[r²SCAN] Th4P3S (R-3m): volume of the unit cell (hexagonal axes, Z = 3) = 595.4 Å³
[r²SCAN] Ba2CuTaTe5 (Pm): volume of the unit cell (Z = 8) = 2461 Å³